Q: What does r2SCAN+rVV10 give for Sr8P5H in I-4?
A: The principal component of the electric field gradient at the hydrogen site is -0.051 ×10²¹ V/m², the EFG asymmetry parameter η at the H site is 0.00, the magnitude of e²qQ/h at the H site is 0.0035 MHz and the highest zero-field quadrupole resonance frequency of the H nuclei is 0.0026 MHz.

Q: What does DFT (r2SCAN) give for HfCoBC in P4/nmm?
A: The principal component of the electric field gradient at the carbon site is -1.10 ×10²¹ V/m² and the EFG asymmetry parameter η at the C site is 0.00.

Task: estimate the DFT (r2SCAN) result for Y2CoCuGe4 in Amm2.
Answer: principal component of the electric field gradient at the cobalt site 1.07 ×10²¹ V/m², EFG asymmetry parameter η at the Co site 0.82, magnitude of e²qQ/h at the Co site 10.8 MHz, highest zero-field quadrupole resonance frequency of the Co nuclei 2.15 MHz, principal component of the electric field gradient at the copper site -0.33 ×10²¹ V/m² and EFG asymmetry parameter η at the Cu site 0.27

Task: estimate the r2SCAN+rVV10 result for RbKSiSeS2 in C2/m.
Answer: principal component of the electric field gradient at the rubidium site 2.44 ×10²¹ V/m², EFG asymmetry parameter η at the Rb site 0.04, magnitude of e²qQ/h at the Rb site 7.88 MHz, highest zero-field quadrupole resonance frequency of the Rb nuclei 3.94 MHz, principal component of the electric field gradient at the potassium site 1.26 ×10²¹ V/m² and EFG asymmetry parameter η at the K site 0.08

Q: What does DFT (r2SCAN) give for Rh3As2 in P-4m2?
A: The principal component of the electric field gradient at the arsenic site is 9.02 ×10²¹ V/m², the EFG asymmetry parameter η at the As site is 0.11, the magnitude of e²qQ/h at the As site is 67.8 MHz and the highest zero-field quadrupole resonance frequency of the As nuclei is 34.0 MHz.

Task: estimate the r2SCAN+rVV10 result for LaZrSb in P4/nmm.
Answer: principal component of the electric field gradient at the lanthanum site -3.74 ×10²¹ V/m², EFG asymmetry parameter η at the La site 0.00, magnitude of e²qQ/h at the La site 18.6 MHz, highest zero-field quadrupole resonance frequency of the La nuclei 3.99 MHz, principal component of the electric field gradient at the zirconium site 2.14 ×10²¹ V/m² and EFG asymmetry parameter η at the Zr site 0.00

Q: What does r2SCAN+U+rVV10 give for RbCuFe2Cl8 in C2/m?
A: The principal component of the electric field gradient at the rubidium site is -4.21 ×10²¹ V/m², the EFG asymmetry parameter η at the Rb site is 0.44, the magnitude of e²qQ/h at the Rb site is 13.6 MHz, the highest zero-field quadrupole resonance frequency of the Rb nuclei is 7.02 MHz, the principal component of the electric field gradient at the copper site is 1.53 ×10²¹ V/m² and the EFG asymmetry parameter η at the Cu site is 0.47.

Task: estimate the DFT (r2SCAN) result for Pd4Cu3Bi in P4/mmm.
Answer: principal component of the electric field gradient at the palladium site -4.21 ×10²¹ V/m², EFG asymmetry parameter η at the Pd site 0.60, magnitude of e²qQ/h at the Pd site 67.1 MHz, highest zero-field quadrupole resonance frequency of the Pd nuclei 19.0 MHz, principal component of the electric field gradient at the bismuth site -16.5 ×10²¹ V/m² and EFG asymmetry parameter η at the Bi site 0.00

Task: estimate the r2SCAN+rVV10 result for TlBr2Cl in Pnna.
Answer: principal component of the electric field gradient at the chlorine site 15.5 ×10²¹ V/m², EFG asymmetry parameter η at the Cl site 0.69, magnitude of e²qQ/h at the Cl site 30.6 MHz and highest zero-field quadrupole resonance frequency of the Cl nuclei 16.5 MHz

Task: estimate the r2SCAN+U+rVV10 result for TlVF2 in R-3m.
Answer: principal component of the electric field gradient at the fluorine site -4.07 ×10²¹ V/m² and EFG asymmetry parameter η at the F site 0.07

Task: estimate the r2SCAN+rVV10 result for SrSbS2F in P4/nmm.
Answer: principal component of the electric field gradient at the strontium site 2.62 ×10²¹ V/m², EFG asymmetry parameter η at the Sr site 0.00, magnitude of e²qQ/h at the Sr site 19.3 MHz, highest zero-field quadrupole resonance frequency of the Sr nuclei 3.22 MHz, principal component of the electric field gradient at the antimony site -26.0 ×10²¹ V/m² and EFG asymmetry parameter η at the Sb site 0.00

Task: estimate the r2SCAN+rVV10 result for C18H12Cl2MnN6 in P-1.
Answer: principal component of the electric field gradient at the manganese site -4.15 ×10²¹ V/m², EFG asymmetry parameter η at the Mn site 0.42, magnitude of e²qQ/h at the Mn site 33.1 MHz and highest zero-field quadrupole resonance frequency of the Mn nuclei 9.61 MHz

Task: estimate the DFT (r2SCAN) result for RhNb3(PO4)6 in R3.
Answer: principal component of the electric field gradient at the rhodium site -0.133 ×10²¹ V/m² and EFG asymmetry parameter η at the Rh site 0.00

Q: What does DFT (r2SCAN) give for Ni12AlGe3 in P4/mmm?
A: The principal component of the electric field gradient at the aluminum site is -0.06 ×10²¹ V/m², the EFG asymmetry parameter η at the Al site is 0.00, the magnitude of e²qQ/h at the Al site is 0.203 MHz and the highest zero-field quadrupole resonance frequency of the Al nuclei is 0.061 MHz.

Q: What does DFT (r2SCAN) give for Sc2B3C in Pmm2?
A: The principal component of the electric field gradient at the carbon site is 0.56 ×10²¹ V/m² and the EFG asymmetry parameter η at the C site is 0.00.

Task: estimate the DFT (r2SCAN) result for RbCl2F8 in C2/m.
Answer: principal component of the electric field gradient at the rubidium site -1.75 ×10²¹ V/m², EFG asymmetry parameter η at the Rb site 0.18, magnitude of e²qQ/h at the Rb site 5.66 MHz, highest zero-field quadrupole resonance frequency of the Rb nuclei 2.84 MHz, principal component of the electric field gradient at the chlorine site -59.3 ×10²¹ V/m² and EFG asymmetry parameter η at the Cl site 0.00

Task: estimate the r2SCAN+rVV10 result for Rb2Na2PaSe4 in C2/m.
Answer: principal component of the electric field gradient at the rubidium site -1.31 ×10²¹ V/m², EFG asymmetry parameter η at the Rb site 0.37, magnitude of e²qQ/h at the Rb site 4.23 MHz, highest zero-field quadrupole resonance frequency of the Rb nuclei 2.16 MHz, principal component of the electric field gradient at the sodium site 0.24 ×10²¹ V/m² and EFG asymmetry parameter η at the Na site 0.01

Task: estimate the r2SCAN+U result for MnTa2O6 in P-31m.
Answer: principal component of the electric field gradient at the manganese site 0.64 ×10²¹ V/m², EFG asymmetry parameter η at the Mn site 0.00, magnitude of e²qQ/h at the Mn site 5.08 MHz, highest zero-field quadrupole resonance frequency of the Mn nuclei 1.52 MHz, principal component of the electric field gradient at the tantalum site 13.5 ×10²¹ V/m² and EFG asymmetry parameter η at the Ta site 0.00

Task: estimate the r2SCAN+U result for LaNiB3O7 in Cmme.
Answer: principal component of the electric field gradient at the lanthanum site -17.0 ×10²¹ V/m², EFG asymmetry parameter η at the La site 0.92, magnitude of e²qQ/h at the La site 84.6 MHz, highest zero-field quadrupole resonance frequency of the La nuclei 16.5 MHz, principal component of the electric field gradient at the nickel site -7.19 ×10²¹ V/m² and EFG asymmetry parameter η at the Ni site 0.01

Task: estimate the r2SCAN+rVV10 result for ordered Ba0.8Sr0.2Cl2 in I4/m.
Answer: principal component of the electric field gradient at the barium site 0.70 ×10²¹ V/m², EFG asymmetry parameter η at the Ba site 0.85, magnitude of e²qQ/h at the Ba site 4.01 MHz, highest zero-field quadrupole resonance frequency of the Ba nuclei 2.24 MHz, principal component of the electric field gradient at the strontium site 0.018 ×10²¹ V/m² and EFG asymmetry parameter η at the Sr site 0.00

Task: estimate the DFT (r2SCAN) result for MgNi2In2 in Pmmn.
Answer: principal component of the electric field gradient at the magnesium site -1.34 ×10²¹ V/m², EFG asymmetry parameter η at the Mg site 0.89, magnitude of e²qQ/h at the Mg site 6.44 MHz and highest zero-field quadrupole resonance frequency of the Mg nuclei 1.74 MHz

Task: estimate the DFT (r2SCAN) result for LaCuAgZn3 in P-6m2.
Answer: principal component of the electric field gradient at the lanthanum site 3.93 ×10²¹ V/m², EFG asymmetry parameter η at the La site 0.00, magnitude of e²qQ/h at the La site 19.6 MHz, highest zero-field quadrupole resonance frequency of the La nuclei 4.20 MHz, principal component of the electric field gradient at the copper site -3.28 ×10²¹ V/m² and EFG asymmetry parameter η at the Cu site 0.00

Task: estimate the DFT (r2SCAN) result for Sc8Mo in I4/mmm.
Answer: principal component of the electric field gradient at the molybdenum site -5.47 ×10²¹ V/m², EFG asymmetry parameter η at the Mo site 0.00, magnitude of e²qQ/h at the Mo site 2.91 MHz and highest zero-field quadrupole resonance frequency of the Mo nuclei 0.872 MHz

Task: estimate the r2SCAN+rVV10 result for CsPbBr2Cl in Cmcm.
Answer: principal component of the electric field gradient at the bromine site -12.0 ×10²¹ V/m², EFG asymmetry parameter η at the Br site 0.27, magnitude of e²qQ/h at the Br site 89.7 MHz, highest zero-field quadrupole resonance frequency of the Br nuclei 45.4 MHz, principal component of the electric field gradient at the chlorine site 8.15 ×10²¹ V/m² and EFG asymmetry parameter η at the Cl site 0.41